Formula, Space group, Case, Theory, Median mean free path of heat carriers [nm], Median v_g of heat-carrying phonons [km/s], Median relaxation time τ of the heat carriers [ps]
cubic AuCr2Se4, Fd-3m, at a temperature of 300 K, DFT-r2SCAN, 77, 1.6, 41
ZnGaAlTeSe3, P1, at 300 K, r2SCAN+rVV10, 110, 2.2, 45
orthorhombic lanthanum orthotellurate, P212121, at a temperature of 300 K, DFT-r2SCAN, 44, 2.5, 15
tetragonal FeMgO4Rh, P4122, at a temperature of 600 K, r2SCAN+U, 68, 3.5, 16
monoclinic Ca2MoNbO6, P21/c, at a temperature of 600 K, r2SCAN+U, 15, 3.6, 3.5
hexagonal AlInO3, P63/mmc, at a temperature of 300 K, DFT-r2SCAN, 100, 3.7, 22
double perovskite lanthanum magnesium titanate, -, at a temperature of 300 K, DFT-r2SCAN, 72, 3.4, 16
trigonal MnO6SnTe, P321, at a temperature of 600 K, r2SCAN+U, 32, 3.0, 9.2
α-lanthanum sulfide, -, at a temperature of 300 K, r2SCAN+rVV10, 21, 2.4, 8.9
scheelite-type lead molybdate, -, at a temperature of 300 K, DFT-r2SCAN, 4.3, 1.7, 2.8
trigonal As2MgO6, P-31m, at a temperature of 600 K, DFT-r2SCAN, 17, 4.1, 3.9
eta-TiNi3, P63/mmc, at 300 K, DFT-r2SCAN, 20, 2.8, 8.8
Ba2SrB2S6, C2/m, at 300 K, r2SCAN+rVV10, 19, 2.3, 7.0
monoclinic MnO6Sr2W, P21/c, at a temperature of 600 K, r2SCAN+U, 9.7, 2.8, 3.7
orthorhombic PRhTe, Pbca, at a temperature of 300 K, DFT-r2SCAN, 110, 2.9, 38
orthorhombic CuInO5P, Pnma, at a temperature of 300 K, DFT-r2SCAN, 46, 2.8, 12